Simulation summary

SrGeP2Se6 (P2_1) | r²SCAN+rVV10 | e33,max 0.29 C/m2 | maximum longitudinal piezoelectric strain coefficient 5.4 pC/N | highest longitudinal piezoelectric g constant 53.1 mV m/N | largest shear piezoelectric strain constant 9.6 pC/N | hydrostatic piezoelectric charge coefficient 7.2 pC/N | maximum electromechanical coupling coefficient k_t² 1.6 %